Computed values

tetragonal Na$_4$AuCd (I422)
functional: PBEsol
net spin moment: 0.00 μB/atom

rhombohedral Li$_3$AsSe$_3$ (R3m)
functional: HSEsol
net spin moment: 0.00 μB/atom

tetragonal Gd$_5$Cu$_{10}$Ge$_3$Si$_7$ (I4mm)
functional: r²SCAN+rVV10
remark: the magnetic order is undecided
net spin moment: 1.41 μB/atom

monoclinic WB$_2$O$_6$ (C2/c)
functional: r²SCAN
net spin moment: 0.00 μB/atom

CePoO4 (P4/mmm)
functional: r²SCAN
net spin moment: 0.00 μB/atom

tetragonal Fe$_{10}$N$_9$ (P$\bar{4}$m2)
functional: r²SCAN
net spin moment: 0.00 μB/atom

tetragonal CaTc$_2$Ge$_2$ (I4/mmm)
functional: PBE
net spin moment: 0.00 μB/atom

orthorhombic FeCo$_3$B (Cmcm)
functional: PBE
net spin moment: 1.19 μB/atom